Formula	Space group	Functional	Result
Ca2Ni3Cu	R-3m	r²SCAN	unit cell volume (hexagonal axes) 277.6 Å³; number of atoms in the cell 18; volume per atom 15.42 Å³
Ag2ZnSn	I-4m2	optB88-vdW	unit-cell volume (Z = 2) 159.5 Å³; volume per atom 19.94 Å³
Li2ZnSiS2Te2	C2	vdW-DF-C09	unit cell volume 368.3 Å³; number of formula units Z 2
RbKNa2SeS	Imm2	r2SCAN+SOC	volume of the conventional unit cell 683.0 Å³; number of atoms in the cell 24
CoMn2V3(PO4)6	P1	r2SCAN+U	unit-cell volume (36 atoms) 436.3 Å³; volume per atom 12.12 Å³
OsPt5	Cmmm	r2SCAN+rVV10	conventional cell volume 178.8 Å³; number of atoms in the cell 12
SnGe	P63mc	PBEsol	volume of the conventional unit cell 113.8 Å³; number of formula units Z 2; volume per atom 28.45 Å³
TaSi2C3	P3m1	r²SCAN	cell volume (Z = 1) 69.79 Å³